First-principles data

| formula | symmetry | theory | remark | result |
|---|---|---|---|---|
| monoclinic GeHf₂N₄ | P2₁/m | GGA-PBE | - | cell volume (14 atoms) 207.7 Å³ |
| chalcopyrite CdSiP₂ | - | r2SCAN meta-GGA | - | unit cell volume (16 atoms) 339.0 Å³ |
| tetragonal Ta₃Au₂ intermetallic | I4/mmm | GGA-PBEsol | - | unit cell volume (Z = 2) 172.3 Å³ |
| Y4CoNi3Sn2 | Cm | PET-MAD-S 1.6 (machine-learned potential) | - | volume of the conventional unit cell (Z = 2) 405.3 Å³ |
| KZn2BO3Cl2 | R32 | SevenNet-0 (machine-learned potential) | - | unit-cell volume (hexagonal axes, 27 atoms) 582.2 Å³; volume per atom 21.56 Å³ |
| monoclinic FeMn₃Ca₂Sr₂O₁₂ | Pm | r2SCAN+U | - | volume of the conventional unit cell 432.8 Å³; number of atoms in the cell 40 |
| trigonal GaIn₂P₂As | P3m1 | r2SCAN meta-GGA | - | cell volume V (6 atoms) 148.5 Å³; volume per atom 24.75 Å³ |
| monoclinic CoGdBC | Cc | GGA-PBEsol | - | volume of the unit cell 201.0 Å³; number of formula units Z 4; volume per atom 12.57 Å³ |
| orthorhombic ZrSc₂Pt₃Zn₃ intermetallic | Amm2 | HSE06 hybrid DFT | - | unit cell volume 313.4 Å³; number of atoms in the cell 18 |
| trigonal KCaScBr₆ (potassium calcium scandium bromide) | P3̄1c | r2SCAN+rVV10 | - | unit cell volume 606.8 Å³; number of atoms in the cell 18 |
| monoclinic CsKO (cesium potassium oxide) | C2/m | MACE-MPA-0 (machine-learned potential) | - | unit cell volume 441.9 Å³; number of atoms in the cell 12 |
| tetragonal Fe₂B (iron boride) | I4/mcm | r2SCAN+rVV10 | doubtful | unit cell volume 109.1 Å³; number of formula units Z 4 |
| ZrTi3Te8 | R-3m | r2SCAN+D3(BJ) | - | conventional cell volume (hexagonal axes) 1043 Å³; number of formula units Z 3 |
| tetragonal SrNiSn₂Ge (strontium nickel tin germanide) | I4mm | r2SCAN+rVV10 | - | unit cell volume (10 atoms) 222.8 Å³ |
| monoclinic CdCu₄Si₂S₇ | Cc | r2SCAN meta-GGA | - | unit cell volume 1030 Å³; number of formula units Z 4; volume per atom 18.40 Å³ |
| monoclinic Si₃Sn | Cm | r2SCAN meta-GGA | - | conventional cell volume 159.7 Å³; number of formula units Z 2; volume per atom 19.96 Å³ |
| tetragonal TaSrO₂Se | P4/mmm | PET-OMat-S (machine-learned potential) | - | conventional cell volume (5 atoms) 88.06 Å³ |
| Sn2TeS | P4/mmm | CHGNet 0.3.0 (machine-learned potential) | - | cell volume 114.2 Å³; number of formula units Z 1 |
| hexagonal MgS (magnesium sulfide) | P6₃mc | GGA-PBE | - | unit cell volume (Z = 10) 462.3 Å³ |
| monoclinic CuZnS₄ (copper zinc sulfide) | P2₁/c | r2SCAN+rVV10 | - | conventional cell volume (Z = 2) 199.2 Å³ |
| tetragonal UB₄ (uranium boride) | P4/mbm | GGA-PBE | - | cell volume V (Z = 4) 194.8 Å³; volume per atom 9.740 Å³ |
| orthorhombic Co₂NiSi₆ (cobalt nickel silicide) | Fmmm | GFN1-xTB (tight binding) | - | cell volume V (36 atoms) 503.7 Å³; volume per atom 13.99 Å³ |
| AgSbTe2 | R-3m | r2SCAN meta-GGA | - | unit cell volume (hexagonal axes) 340.4 Å³; number of formula units Z 3 |
| In7GaSe8 | Cm | r2SCAN+D3(BJ)-ATM | - | cell volume 931.5 Å³; number of formula units Z 2; volume per atom 29.11 Å³ |
| YNi2Ga | P63/mmc | r2SCAN+rVV10 | - | cell volume V (Z = 2) 128.8 Å³ |
| orthorhombic LiPr₄IrO₈ (lithium praseodymium iridium oxide) | Cmmm | r2SCAN meta-GGA | - | unit cell volume 401.0 Å³; number of formula units Z 2 |
| tetragonal LaSn₂O₆ (lanthanum tin oxide) | I4̄2m | MACE-MPA-0 (machine-learned potential) | - | conventional cell volume 266.7 Å³; number of atoms in the cell 18 |
| orthorhombic Sr₂Ga₂O₅ (strontium gallium oxide) | Pbca | HSE06 hybrid DFT | - | unit cell volume (Z = 8) 1038 Å³; volume per atom 14.42 Å³ |
| tetragonal Nb₂VCN₂ | I4/mmm | r2SCAN+D3(BJ)+SOC | - | unit cell volume (12 atoms) 123.4 Å³ |
| triclinic Ta₄W₄TiRu intermetallic | P1̄ | PET-OMat-S (machine-learned potential) | - | conventional cell volume (10 atoms) 166.8 Å³ |
| monoclinic GeSiO₄ | P2₁/c | DFT-LDA | - | cell volume 100.2 Å³; number of atoms in the cell 12 |
| rhombohedral Rb₂CdSnCl₆ (rubidium cadmium tin chloride) | R3̄ | HISS+SOC | - | cell volume V (hexagonal axes) 913.3 Å³; number of formula units Z 3 |